crystal, space group, method, remark, result
HfNi2Al5, I4/mmm, SG4, -, unit cell volume 228.2 Å³; number of atoms in the cell 16; volume per atom 14.26 Å³
Cr2NiPd9, P4/mmm, r2SCAN, -, unit cell volume 173.9 Å³; number of formula units Z 1
bcc Pb, -, PBEsol, -, cell volume V (2 atoms) 59.54 Å³
CuPt-type Ga2AsSb, -, PET-OMAD-S (machine-learned potential), -, cell volume (hexagonal axes) 306.9 Å³; number of atoms in the cell 12
In2Ge2Te7, "Fd-3m, #227", r2SCAN, -, unit cell volume (88 atoms) 2828 Å³
SiO2, P6222, SevenNet-l3i5 (machine-learned potential), -, cell volume V (Z = 3) 126.2 Å³
NaYSeTe, R3m, WC, -, conventional cell volume (hexagonal axes) 332.5 Å³; number of atoms in the cell 12
Y2PtZnO6, "R-3, #148", PBEsol, -, "volume of the conventional unit cell (hexagonal axes, Z = 3) 354.7 Å³; volume per atom 11.82 Å³"
TiGa3O6, "R3, #146", MACE-MPA-0 (machine-learned potential), -, "conventional cell volume (hexagonal axes, 30 atoms) 308.3 Å³; volume per atom 10.28 Å³"
Ag4SnSiS6, Cm, r2SCAN, -, unit cell volume 546.0 Å³; number of formula units Z 2; volume per atom 22.75 Å³
Cm2NiRu3, "R-3m, #166", r2SCAN, -, volume of the unit cell (hexagonal axes) 311.9 Å³; number of atoms in the cell 18; volume per atom 17.33 Å³
K3CrMo2O6, "C2/m, #12", PET-OMat-S (machine-learned potential), not the ground state; doubtful: it relaxed to a cell whose proportions differ from the given one's by over 8%, volume of the conventional unit cell 334.7 Å³; number of atoms in the cell 24
Rb2I2Br3Cl, R3m, r2SCAN, -, unit-cell volume (hexagonal axes) 892.9 Å³; number of formula units Z 3
C16H11N3, P-1, r²SCAN+rVV10, -, volume of the unit cell 566.4 Å³; number of atoms in the cell 60
H, Pa-3, r²SCAN+rVV10, -, cell volume V 95.04 Å³; number of atoms in the cell 8; volume per atom 11.88 Å³
BeCd2ZnSe4, "R3m, #160", SOGGA, -, cell volume V (hexagonal axes) 565.0 Å³; number of atoms in the cell 24